the calcium zinc antimonide Ca3Zn2Sb4 in C2/m, No. 12 was studied in r2SCAN+rVV10, where its interband contribution to ε2 at 0.5 eV equals 22, its interband contribution to ε2 at 0.75 eV equals 17, its interband contribution to ε2 at 1 eV equals 19, its interband contribution to ε2 at 1.25 eV equals 14, its interband contribution to ε2 at 1.5 eV equals 14 and its interband contribution to ε2 at 2 eV equals 11.
Within r²SCAN, the dysprosium gold antimonide Dy5Au2Sb in I4/mcm, No. 140 is found to have an interband contribution to ε2 at 3 eV of 7.5 and an interband contribution to ε2 at 5 eV of 7.3.
LaYBiAs in R3m was studied in r2SCAN+rVV10, where its interband contribution to ε2 at 3 eV equals 12 and its interband contribution to ε2 at 5 eV equals 9.2.
MoIr2Si3 in Pmc21 was studied in r²SCAN, where its interband contribution to ε2 at 0.5 eV equals 51, its interband contribution to ε2 at 0.75 eV equals 41, its interband contribution to ε2 at 1 eV equals 26, its interband contribution to ε2 at 1.25 eV equals 20, its interband contribution to ε2 at 1.5 eV equals 17 and its interband contribution to ε2 at 2 eV equals 13.
intermetallic Ba4Cu3In in Pmm2, No. 25 was studied in r²SCAN, where its interband contribution to ε2 at 0.5 eV equals 52, its interband contribution to ε2 at 0.75 eV equals 29, its interband contribution to ε2 at 1 eV equals 21, its interband contribution to ε2 at 1.25 eV equals 19, its interband contribution to ε2 at 1.5 eV equals 19 and its interband contribution to ε2 at 2 eV equals 11.
Within r²SCAN, intermetallic La2Mg4RhCu in Amm2, No. 38 is found to have an interband contribution to ε2 at 0.5 eV of 65, an interband contribution to ε2 at 0.75 eV of 46, an interband contribution to ε2 at 1 eV of 32, an interband contribution to ε2 at 1.25 eV of 28, an interband contribution to ε2 at 1.5 eV of 24 and an interband contribution to ε2 at 2 eV of 20.
Nb12ZnGa3 in Pmmm was studied in r²SCAN, where its interband contribution to ε2 at 0.5 eV equals 139, its interband contribution to ε2 at 0.75 eV equals 60, its interband contribution to ε2 at 1 eV equals 25, its interband contribution to ε2 at 1.25 eV equals 29, its interband contribution to ε2 at 1.5 eV equals 31 and its interband contribution to ε2 at 2 eV equals 29.
intermetallic Sc4Pd2CuZn in R-3m, No. 166 was studied in r²SCAN, where its interband contribution to ε2 at 0.5 eV equals 90, its interband contribution to ε2 at 0.75 eV equals 22, its interband contribution to ε2 at 1 eV equals 10, its interband contribution to ε2 at 1.25 eV equals 5.8, its interband contribution to ε2 at 1.5 eV equals 6.3 and its interband contribution to ε2 at 2 eV equals 5.6.